Computed values

compound	space group	system	theory	result
PdAgSb4	P21/c	-	r²SCAN	calculated bandgap 0.00 eV
ScSbTe3	Pnma	H_i	HSE06	(+1/−1) CTL above the VBM 0.64 eV; (+1/−1) CTL below the CBM 0.51 eV
Rb2AuBi	Cmcm	-	r2SCAN+rVV10	density 6.28 g cm⁻³; decomposition energy ΔE_d (compound minus competing phases) -28 meV per atom; crystal binding energy relative to isolated atoms 2.49 eV atom⁻¹
Sc2Ni	Fd-3m	-	r²SCAN	ΔE_f -0.32 eV atom⁻¹
GaP	-	N_P–O_P	HSE06	total spin moment for q = +1 0 Bohr magnetons; total spin moment for q = 0 1 Bohr magnetons; total spin moment for q = -1 0 Bohr magnetons
CaRuBO5	C2/c	-	r²SCAN	electron effective mass along the c axis 0.46 mₑ; m_e* (⊥ bc) 3.7 mₑ; electron effective mass along b 5.9 mₑ
NiRuF5	C2/c	-	r2SCAN+U	size of the Ru NMR quadrupolar coupling C_Q 140 MHz; highest Ru NQR frequency 40.9 MHz
BaAgAu4In2	R-3m	-	r²SCAN	reflectance at a wavelength of 450 nm 66 %; reflectance at a wavelength of 550 nm 65 %; reflectance at a wavelength of 633 nm 69 %; reflectance at a wavelength of 650 nm 69 %
ZrAuCl6	P-1	-3% isotropic strain within the (010) plane	rVV10	lowest q = 0 optical phonon frequency ν_opt (minus sign if imaginary) 58.22 cm^-1
Sr3PaV2O9	P1	-	r2SCAN+U	nearest-neighbour bond length d(V–O) 1.81 angstrom; nearest-neighbour bond length d(Pa–O) 2.12 angstrom; nearest-neighbour bond length d(Sr–O) 2.56 angstrom
AgPtIO6	P-31c	-	r²SCAN	nearest-neighbour bond length d(I–O) 1.93 angstrom; nearest-neighbour bond length d(Pt–O) 2.01 angstrom; nearest-neighbour bond length d(Ag–O) 2.42 angstrom
NaYRuH6	F-43m	-	r²SCAN	Na root mean square displacement (1D RMSD) at 0 K 0.063 angstrom; Y root mean square displacement (1D RMSD) at 0 K 0.038 angstrom; Ru root mean square displacement (1D RMSD) at 0 K 0.034 angstrom; H root mean square displacement (1D RMSD) at 0 K 0.138 angstrom
Ca2OsH6	Fm-3m	-	r2SCAN, Reuss's bound at 300 K	bulk modulus (Reuss bound) at 300 K calculated with r²SCAN 56.6 GPa
Sr2SnO2S2	C2/m	-	r²SCAN	Sr root mean square displacement (1D RMSD) at 0 K 0.042 angstrom; Sn root mean square displacement (1D RMSD) at 0 K 0.037 angstrom; O root mean square displacement (1D RMSD) at 0 K 0.057 angstrom; S root mean square displacement (1D RMSD) at 0 K 0.055 angstrom
Zn4TeSe2S	I-42m	free holes	r2SCAN + SOC	maximum power factor divided by relaxation time at 300 K with a Seebeck coefficient magnitude of at least 100 μV/K 6.9 ×10¹⁰ W/(m K² s); maximum power factor divided by relaxation time at 600 K with a Seebeck coefficient magnitude of at least 100 μV/K 23 ×10¹⁰ W/(m K² s)
Ni7Ge8	P2/m	-	r²SCAN	nearest-neighbour bond length d(Ni–Ge) 2.35 angstrom